Computed values

formula  symmetry  system  theory  remark  result  observed
NiGaF<sub>6</sub>  R-3  -  DFT-HSE06  -  calculated smallest direct gap 3.53 eV  -
Pd6BiSe  R-3m  -  DFT-r2SCAN  -  Bader partial charge averaged over Pd sites -0.09 e; Bader partial charge averaged over Bi sites 0.64 e; Bader partial charge averaged over Se sites -0.12 e  -
Al<sub>2</sub>Si<sub>2</sub>O<sub>7</sub>  C2/m  -  a fit to the RPA's screening (on r2SCAN's bands)  -  screening wave vector 1.48 Å⁻¹  -
V2Sn3Se10  C2/m  -  r2SCAN+D3(BJ)  -  lattice parameter a 13.74 Å; cell parameter along the b axis 3.665 Å; cell parameter along the c axis 14.51 Å; ρ 5.679 g cm⁻³; nearest-neighbor distance averaged over all atoms 2.578 Å; conventional unit cell angle β 93.07 deg  -
Ca<sub>2</sub>Sn<sub>4</sub>BiSb<sub>3</sub>  Pm  pressure: 8 GPa  MGGAC  doubtful  electronic density of states near the Fermi level (within about 0.2 eV) 0.335 states/eV per atom  -
La<sub>4</sub>Bi<sub>2</sub>S<sub>9</sub>  Pnma  (201) surface, terminated by LaS over S and La  r2SCAN+rVV10  -  energy of filled surface states above the top of the valence band 0.26 eV; offset of the empty surface band minimum below the bulk CBM 0.14 eV; direction-averaged surface stress (tensile positive) 0.7 N/m  -
Ba<sub>3</sub>In<sub>2</sub>O<sub>6</sub>  I4/mmm  -  DD-r2SCANH with spin-orbit coupling  -  bandgap difference (lowest direct − fundamental, DD-r2SCANH) 0.72 eV  -
Tl2InAlSe4  C2  -  r2SCAN+rVV10 shifted to the HSE06 gap  -  n<sub>∞</sub> 2.70; high-frequency relative permittivity 7.29; refractive index at 589 nm 3.02; optical birefringence (λ → ∞) 0.354; 589 nm birefringence 0.491; lowest photon energy with direct absorption coefficient α<sub>dir</sub> ≥ 1 μm⁻¹ 2.72 eV  -
LaPdSn<sub>5</sub>  P4/mmm  -  DFT-r2SCAN  -  partial DOS of La 5d states at E<sub>F</sub> per eV and La atom 0.53; partial DOS of La 4f states at E<sub>F</sub> per eV and La atom 0.20; partial DOS of Pd 4d states at E<sub>F</sub> per eV and Pd atom 0.27; partial DOS of Sn 5s states at E<sub>F</sub> per eV and Sn atom 0.11; partial DOS of Sn 5p states at E<sub>F</sub> per eV and Sn atom 0.39  -
CsCdAs  P-6m2  -  DFT-HSE06  -  calculated smallest direct gap 0.59 eV  -
Gd<sub>6</sub>Mg<sub>23</sub>C  Fm-3m  -  DFT-r2SCAN  -  net magnetization 0.00 Bohr magnetons per atom  -
AcCH  C2/m  -  DFT-r2SCAN  -  1s-projected electron count per H site in the occupied bands 1.1; barycentre of the filled part of the H 1s band referenced to the Fermi energy -4.05 eV  -
CaGeSe2  Pm  -  evGW0@PBEsol  -  calculated E<sub>g</sub> 1.04 eV  -
Ba<sub>4</sub>Zn<sub>2</sub>Ga  R-3m  -  DFT-r2SCAN  -  magnetisation μ<sub>0M</sub> 0.026 T; P(E<sub>F</sub>) 28 %  -
KZnP  P-6m2  -  r2SCAN+rVV10  -  E<sub>hull</sub> 8 meV atom⁻¹; atomisation energy per atom 2.62 eV/atom; ρ 3.14 g cm⁻³  -
SrP  P-62m  wavelength: 589  HSE06 with independent particles, at long wavelengths  -  long-wavelength refractive index (HSE06-IPA) 2.55; static-limit birefringence Δn(0) at the HSE06 independent-particle level 0.424  -
tetragonal Ba<sub>2</sub>CoSi<sub>2</sub>O<sub>7</sub>  -  -  r2SCAN+U and HSE06  signs depend on the cell's orientation  e<sub>14</sub> component of the piezoelectric stress tensor 0.07 C/m2; e<sub>36</sub> component of the piezoelectric stress tensor -0.08 C/m2  -
β-Ga<sub>2</sub>O<sub>3</sub>  C2/m  interstitial magnesium (Mg<sub>i</sub>)  DD-RSH-CAM  further charges may be stable  (+2/+1) thermodynamic transition level above the valence band edge 5.61 eV; (+2/+1) thermodynamic transition level below the conduction band edge 0.12 eV; (+1/0) thermodynamic transition level above the valence band edge 5.70 eV; (+1/0) thermodynamic transition level below the conduction band edge 0.03 eV  -
TiRh<sub>4</sub>Zn<sub>2</sub>Al  P4/mmm  -  DFT-PBEsol  -  minimum optical phonon frequency ω<sub>min</sub> at the Γ point (imaginary modes negative) 119.5 cm⁻¹; basal-plane ρ<sub>e</sub>-ph at room temperature 7.474 uOhm cm; ρ<sub>ph</sub>(300 K) along c 6.031 uOhm cm; λ<sub>e</sub>-ph 0.093; mean free path of electrons at room temperature 31.77 nm  -
Tl<sub>2</sub>NiHfO<sub>6</sub>  R3  -  r2SCAN+U shifted to the HSE06 gap  -  n<sub>∞</sub> 2.32; high-frequency relative permittivity 5.40; refractive index at 589 nm 2.53; optical birefringence (λ → ∞) 0.169; 589 nm birefringence 0.221; lowest photon energy with direct absorption coefficient α<sub>dir</sub> ≥ 1 μm⁻¹ 2.19 eV  -
Ga<sub>5</sub>AlN<sub>4</sub>P<sub>2</sub>  P3  neutral nitrogen vacancy (V<sub>N</sub>) (next to 1 Al and 3 Ga), supercell of 36 atoms  DSH  doubtful: the k-mesh, or the interpolation on it, may be too coarse  total spin magnetic moment of the cell 0.250 μB; maximum local spin moment 0.026 μB  -
Ag2MoTe4O12  C2/c  -  DFT-r2SCAN  -  E<sub>hull</sub> 0.0 meV atom⁻¹; atomisation energy per atom 4.03 eV/atom; ρ 5.96 g cm⁻³; heat of formation with spin-orbit effects included -1.144 eV/atom  -
HfTiO<sub>4</sub>  P-1  -  DFT-r2SCAN  -  nearest-neighbour Ti–O distance 1.82 Å; nearest-neighbour Hf–O distance 2.05 Å  -
Sc<sub>4</sub>GeSe<sub>3</sub>  I4/mmm  -  DFT-r2SCAN  -  mean force-constant self-term for Sc 97 N/m; mean force-constant self-term for Ge 154 N/m; mean force-constant self-term for Se 123 N/m  -
HfVZn<sub>4</sub>  F-43m  -  DFT-r2SCAN  -  Hf atomic magnetic moment μ(Hf) 0.05 μB; V atomic magnetic moment μ(V) 2.47 μB  -
Rb<sub>2</sub>GaVF<sub>6</sub>  R-3m  -  r2SCAN+U  -  m<sub>n</sub>* parallel to the (001) plane 50 m_0  -
YZr<sub>2</sub>Ru<sub>3</sub>  P4/mmm  -  DFT-r2SCAN  -  K<sub>0</sub> 164 GPa  -
ZnVO(SeO<sub>3</sub>)<sub>2</sub>  P2<sub>1</sub>/c  -  r2SCAN+U  -  E<sub>hull</sub> 0.0 meV atom⁻¹; ρ 4.13 g cm⁻³  ZnVO(SeO3)2 (monoclinic): density = 4.131 g/cm³ (X-ray density)
BaYb(CN2)Cl2  Cm  -  DFT-r2SCAN  -  net magnetization 0.00 Bohr magnetons per atom  -
Sc<sub>3</sub>SiTe<sub>2</sub>  C2/m  -  Meep, on r2SCAN+rVV10  -  wire-grid polarizer extinction ratio at 365 nm 23.0 dB; wire-grid polarizer transmittance at 365 nm 67 %  -
SrHg<sub>2</sub>  Imma  (001) surface, terminated by 2 Hg over Sr  DFT-r2SCAN  -  vacuum work function 3.72 eV  -
C<sub>28</sub>H<sub>28</sub>Cl<sub>2</sub>Sn<sub>2</sub>  P-1  Mössbauer hyperfine parameters of 119Sn  r2SCAN+rVV10  -  tin isomer shift referenced to SnO<sub>2</sub> or CaSnO<sub>3</sub> 1.47 mm/s; quadrupolar splitting for Sn -3.55 mm/s; V<sub>zz</sub> at the Sn nucleus 42.6 ×10²¹ V/m²; (V<sub>xx</sub> − V<sub>yy</sub>)/V<sub>zz</sub> at the Sn site 0.14  -